With DFT-r2SCAN, we obtain for ZnAu2Ag6 in C2/m, monoclinic an ε″ (interband, 0.5 eV) of 87, an ε″ (interband, 0.75 eV) of 29, an ε″ (interband, 1 eV) of 20, an ε″ (interband, 1.25 eV) of 9.9, an ε″ (interband, 1.5 eV) of 5.9 and an ε″ (interband, 2 eV) of 4.0.

With DFT-r2SCAN, we obtain for Bi2Pd9Fe in P4/mmm, tetragonal a calculated bandgap energy of 0.00 eV.